First-principles data

PET-OMAD-S (machine-learned potential) run on Ga2VPO8 [P-4] finished: volume of the unit cell (Z = 1) = 202.0 Å³